Calculated properties

crystal  symmetry  method  specific heat at 300 K [J/(g K)]
C40 CrSi2  P6222  r²SCAN  0.565
rutile SnO2  No. 136  r²SCAN  0.370
BeTe  F-43m  r²SCAN  0.307
Ag3 Al1 Ga2 Se6  No. 82  r²SCAN  0.295